Computed values

Sr2TeBr2 (R-3m) (+1.5% uniaxial strain along [0001]) was studied in rev-vdW-DF2, where its lowest optical phonon frequency at Γ (imaginary shown as negative) equals 54.41 cm⁻¹. Within r²SCAN+U, Cr₂TiO₄ (No. 141) is found to have a formation energy from the elements of -2.43 eV per atom. Within r2SCAN, Ra₂LaSbO₆ (No. 225) is found to have a bulk modulus B_0 of 128 GPa. Within r2SCAN, orthorhombic perovskite BaHfS₃ is found to have a cell volume per atom of 24.6 A^3/atom. Within r2SCAN, a Be interstitial (Beᵢ) in Li₅Sr₂Pd₅ (No. 47) (remark: with one Li atom pushed out of its site, with the framework broken) is found to have an E_bind (single Be interstitial) of -0.26 eV. Within r2SCAN, Rb₃AgCr₂O₈ (No. 164) is found to have a conduction-band effective mass of 9.60 m₀. Within PET-OMAD-S (machine-learned potential), BePb₄S₅ (No. 71) (remark: without LO-TO splitting) is found to have a maximum zone-center phonon frequency (no LO-TO splitting) of 317 cm⁻¹. Within AM05, PdCuZn (No. 107) (on the lattice of PdAuZn) is found to have an average DOS within approximately ±0.2 eV of the Fermi level of 0.292 states/eV per atom and a mean Fermi speed of 8.552 10⁵ m/s. scheelite SrWO4 (I41/a) was studied in HSE06, where its computed bandgap energy equals 6.17 eV. Within r2SCAN, SrMgCu₄ (No. 216) is found to have a formation energy from the elements of -0.01 eV per atom. Within RPA+ on r²SCAN's orbitals, Vac_Cl migration in rock salt RbCl (charge state +1) is found to have a hopping barrier ΔE_m for the shortest site-to-site jump (4.68 Å) of 0.69 eV. orthorhombic perovskite BaPbO₃ was studied in r2SCAN, where its VB1–VB2 splitting equals 0.01 eV. The Sc–Ti complex (Sc_Hf–Ti_Hf) in monoclinic HfO₂ was studied in HSE06, where its binding energy for Sc_Hf⁰ + Ti_Hf⁰ -> (Sc_Hf-Ti_Hf)⁰ (positive if bound) equals 0.08 eV, its binding energy for Sc_Hf¹⁻ + Ti_Hf⁰ -> (Sc_Hf-Ti_Hf)¹⁻ (positive if bound) equals 0.11 eV, its binding energy for Sc_Hf¹⁻ + Ti_Hf¹⁻ -> (Sc_Hf-Ti_Hf)²⁻ (positive if bound) equals -0.18 eV and its binding energy for Sc_Hf¹⁻ + Ti_Hf²⁻ -> (Sc_Hf-Ti_Hf)³⁻ (positive if bound) equals -0.34 eV. Within r2SCAN, SrPb₂OsO₆ (No. 14) is found to have a V_zz at the Sr nucleus of -8.11 ×10²¹ V/m², a η of the EFG at Sr of 0.42, a magnitude of the Sr quadrupole coupling constant of 59.8 MHz, a highest-frequency Sr NQR line of 9.82 MHz and a η of the EFG at Pb of 0.96. Within r2SCAN, AgZn₃Ga (No. 63) is found to have a Ga 4p orbital occupancy per atom of 3.1 and a mean energy of the filled gallium 4p states measured from the Fermi level of -3.71 eV. Within r2SCAN, ScMn₂ (No. 227) is found to have an elastic stiffness constant C11 of 128 GPa, an elastic stiffness constant C12 of 29.6 GPa and an elastic stiffness constant C44 of 60.3 GPa.